Computed values

SrPtSb (strontium platinum antimonide) (I41md)
functional: r2SCAN+rVV10
T_lum (film thickness 10 nm): 47 %
hyperbolic bandwidth: 0.06 eV
average interband contribution to Im(ε) in the 800–2500 nm range: 15

Ba2LaS3 (barium lanthanum sulfide) (P-3m1)
functional: r2SCAN+rVV10
T_lum (film thickness 10 nm): 89 %
hyperbolic bandwidth: 0.17 eV
average interband contribution to Im(ε) in the 800–2500 nm range: 7.4

La6PSe3S2 (C2/m)
functional: r2SCAN+rVV10
T_lum (film thickness 10 nm): 79 %
hyperbolic bandwidth: 0.00 eV
average interband contribution to Im(ε) in the 800–2500 nm range: 14

CaHf2ZrN4 (calcium hafnium zirconium nitride) (Imma)
functional: DFT-r2SCAN
T_lum (film thickness 10 nm): 82 %
hyperbolic bandwidth: 0.00 eV
average interband contribution to Im(ε) in the 800–2500 nm range: 6.2

intermetallic Sr4PdPt (P4/mmm)
functional: DFT-r2SCAN
T_lum (film thickness 10 nm): 49 %
hyperbolic bandwidth: 0.00 eV
average interband contribution to Im(ε) in the 800–2500 nm range: 29

Ba2AuS3 (barium gold sulfide) (Immm)
functional: r2SCAN+rVV10
T_lum (film thickness 10 nm): 83 %
hyperbolic bandwidth: 1.42 eV
average interband contribution to Im(ε) in the 800–2500 nm range: 0.01

Y6CO3N2 (C2/m)
functional: DFT-r2SCAN
T_lum (film thickness 10 nm): 87 %
hyperbolic bandwidth: 0.00 eV
average interband contribution to Im(ε) in the 800–2500 nm range: 0.44

Sr3O2F (Cmcm)
functional: DFT-r2SCAN
T_lum (film thickness 10 nm): 93 %
hyperbolic bandwidth: 0.81 eV
average interband contribution to Im(ε) in the 800–2500 nm range: 3.6

GaMo3Te3 (P63/m)
functional: r2SCAN+rVV10
T_lum (film thickness 10 nm): 18 %
hyperbolic bandwidth: 0.21 eV
average interband contribution to Im(ε) in the 800–2500 nm range: 3.8

Rb2TlTeSe (P21/m)
functional: r2SCAN+rVV10
T_lum (film thickness 10 nm): 78 %
hyperbolic bandwidth: 1.36 eV
average interband contribution to Im(ε) in the 800–2500 nm range: 0.52

Sr2IrC (strontium iridium carbide) (Immm)
functional: r2SCAN+rVV10
T_lum (film thickness 10 nm): 61 %
hyperbolic bandwidth: 0.23 eV
average interband contribution to Im(ε) in the 800–2500 nm range: 9.5